Computed values

r2SCAN meta-GGA gives LiSrPO4 in P61 a 3p-projected electron count per P site in the occupied bands of 1.1, a P 3p-band center vs. VBM (occupied states) of -4.50 eV, a 2p-projected electron count per O site in the occupied bands of 5.2 and an O 2p-band center vs. VBM (occupied states) of -2.18 eV. r2SCAN+rVV10 predicts that Ag5TiS4 in P-1 has a D_calc of 6.09 g/cm3, an energy relative to competing phases of 48 meV atom⁻¹ and an atomisation energy per atom of 3.78 eV atom⁻¹. r2SCAN+rVV10 predicts that BaCeLiTe3 in Cmcm has a ΔHf of -1.74 eV atom⁻¹. r2SCAN meta-GGA gives silver orthotellurate in R-3 (remark: without LO-TO splitting) a highest Γ-point phonon frequency of 633 1/cm. r2SCAN+rVV10 predicts that amorphous La oxynitride with 13% N (remark: a learned potential made the glass; this method failed its lab check; its conductivities tend to be low) has a thermal conductivity (Allen-Feldman, 100 K) of 0.441 W/(m·K), a thermal conductivity (Allen-Feldman, 150 K) of 0.560 W/(m·K), a thermal conductivity (Allen-Feldman, 200 K) of 0.632 W/(m·K), a thermal conductivity (Allen-Feldman, 250 K) of 0.677 W/(m·K), a thermal conductivity (Allen-Feldman, 400 K) of 0.738 W/(m·K) and a thermal conductivity (Allen-Feldman, 500 K) of 0.755 W/(m·K). r2SCAN meta-GGA predicts that CdO6Sr2U in P2_1/c has an elastic modulus c44 of 54.7 GPa, an elastic modulus c55 of 43.3 GPa, an elastic modulus c66 of 39.6 GPa, an elastic modulus c15 of -1.0 GPa, an elastic modulus c25 of -1.2 GPa and an elastic modulus c35 of 4.7 GPa. r2SCAN meta-GGA gives CoFe5 in P2/m a Vzz(Co) of 2.21 ×10²¹ V/m², an asymmetry parameter η of the Co EFG tensor of 0.13, a size of the Co NMR quadrupolar coupling CQ of 22.5 MHz and a Co NQR frequency ν_NQR (highest line) of 4.81 MHz. r2SCAN meta-GGA gives the (001) face of HS2Sc in I4_1md a surface energy γ of 0.49 J/m². r2SCAN meta-GGA gives FeCo3Al2 in P4/mmm an imaginary part of the interband dielectric function at 3 eV of 15 and an imaginary part of the interband dielectric function at 5 eV of 7.3. r2SCAN meta-GGA predicts that Li5AlS4 in P21/m has an rms displacement of S along the a axis at 298 K of 0.105 Å, an rms displacement u_rms of S along [010] at T = 298 K of 0.110 Å and a 298 K rms displacement ⟨u_c²⟩^(1/2) of sulfur atoms of 0.113 Å. r2SCAN+U predicts that CaMn3(P2O7)2 in P21/c has an elastic modulus c46 of -5.5 GPa. r2SCAN+rVV10 predicts that a-As–Te–Se (5 at.% As, 9 at.% Te and 86 at.% Se) (remark: a learned potential made the glass; this method failed its lab check; its conductivities tend to be low) has a thermal conductivity at 300 K from Allen-Feldman theory of 0.135 W/(m·K) and a 300 K thermal diffusivity of 0.107 mm²/s. r2SCAN meta-GGA gives Al4NiSi2Sr in P4/mmm a Fermi-level DOS projected onto Sr 4d orbitals (per eV per Sr atom) of 0.17, a Fermi-level DOS projected onto Ni 3d orbitals (per eV per Ni atom) of 0.15, a Fermi-level DOS projected onto Al 3p orbitals (per eV per Al atom) of 0.13 and a Fermi-level DOS projected onto Si 3p orbitals (per eV per Si atom) of 0.19. r2SCAN meta-GGA predicts that CsNaCd3O4 in Cm has an energy above hull (E_hull) of 7 meV atom⁻¹, an atomisation energy per atom of 3.10 eV atom⁻¹ and a D_calc of 5.88 g/cm3. r2SCAN meta-GGA gives Au4Mg in I4/m an absorption cross section per unit volume of a small sphere in water from 400 to 700 nm of 28 μm²/μm³ and an absorption cross section per unit volume of a small sphere in water from 700 to 1350 nm of 2.2 μm²/μm³. r2SCAN+rVV10 predicts that P4/nmm LiOH(001) on F-43m GaP(100) has a work of separation (WoS) of 0.423 J/m², a minimum distance across the interface d_min of 1.97 Å and an interface dipole of -2.94 eV. PET-OMat-S (machine-learned potential) gives Cu4LaZn2 in I4/mmm an atomic volume of 15.8 Å3/atom. r2SCAN+rVV10 predicts that CsAg in R-3m has a ΔHf of 0.07 eV atom⁻¹. r2SCAN meta-GGA gives the (001) face of PtRhSr in Imma (terminated by 2 Pt over Sr and, on the other side, terminated by Sr over 2 Rh) a mean E_surf of 1.46 J/m² and an average tensile surface stress (τ11 + τ22)/2 of 1.7 N/m. r2SCAN, with independent particles gives Fe4Ge2Y in Pnnm a k (film, λ = 365 nm) of 2.12 and an index of refraction of the film at 365 nm of 2.29. r2SCAN + SOC gives CrGeO6Pt in P4_2nm a m_orb(Pt) for M ∥ c of 0.000 μ_B, a m_orb(Cr) for M ∥ c of -0.041 μ_B, a μ_orb of Pt (spins ∥ a) of 0.006 μ_B and a μ_orb of Cr (spins ∥ a) of -0.037 μ_B. HSE06 hybrid DFT gives Sn_i diffusion in silicon carbide in F-43m (3C, +4 charge state) a barrier to long-range migration in three dimensions of 4.99 eV. r2SCAN with HSE06 band edges predicts that the V_C defect in C3CoN3Sr3 in P6_3/m (in the growth that favours it most) has a charge-state +2 formation energy (EF at the VB maximum) of 0.87 eV, a charge-state +1 formation energy (EF at the VB maximum) of 0.50 eV, a charge-state 0 formation energy (EF at the VB maximum) of 0.98 eV, a charge-state -1 formation energy (EF at the VB maximum) of 1.82 eV and a charge-state -2 formation energy (EF at the VB maximum) of 3.34 eV. HSE06 hybrid DFT predicts that Al substituting for Hg (site 4 of 4) in Hg7STe6 in I-4m2 (1 in 14) has a calculated gap between the highest occupied and lowest unoccupied levels of 0.000 eV.